DFT results

tetragonal AlCuV2 in P4/mmm / r2SCAN / real dielectric function ε_1(633 nm): 16 / absorptive part ε_2 of the complex permittivity for 633 nm light: 22
Ca2Ir4GeP3 in P-4m2 / r2SCAN / real dielectric function ε_1(633 nm): -3.0 / absorptive part ε_2 of the complex permittivity for 633 nm light: 14
Ni3Au2Zn4 in C2/m / r2SCAN / real dielectric function ε_1(633 nm): -6.3 / absorptive part ε_2 of the complex permittivity for 633 nm light: 15
tetragonal ZnPtPdNi in I-4m2 / r2SCAN / real dielectric function ε_1(633 nm): -3.7 / absorptive part ε_2 of the complex permittivity for 633 nm light: 28
monoclinic TiZr3Hf2N6 in C2/m / r2SCAN / real dielectric function ε_1(633 nm): -13 / absorptive part ε_2 of the complex permittivity for 633 nm light: 3.0
monoclinic Zn6CuPt2 in C2/m / r2SCAN / real dielectric function ε_1(633 nm): -11 / absorptive part ε_2 of the complex permittivity for 633 nm light: 18
rhombohedral Fe3Mg3O8 in R-3m / r²SCAN+U / real dielectric function ε_1(633 nm): 3.4 / absorptive part ε_2 of the complex permittivity for 633 nm light: 1.4
tetragonal ZnAu2Pd in P4/mmm / r2SCAN / real dielectric function ε_1(633 nm): -11 / absorptive part ε_2 of the complex permittivity for 633 nm light: 23
orthorhombic SnLa3Sb in Cmmm / r²SCAN+rVV10 / real dielectric function ε_1(633 nm): 3.8 / absorptive part ε_2 of the complex permittivity for 633 nm light: 15
orthorhombic AlHf4C2 in Cmcm / r2SCAN / real dielectric function ε_1(633 nm): 4.0 / absorptive part ε_2 of the complex permittivity for 633 nm light: 14
trigonal Ag8Cu in P-31m / r2SCAN / real dielectric function ε_1(633 nm): -16 / absorptive part ε_2 of the complex permittivity for 633 nm light: 1.1
hexagonal La5Si3P in P6_3/mcm / r2SCAN / real dielectric function ε_1(633 nm): 10 / absorptive part ε_2 of the complex permittivity for 633 nm light: 15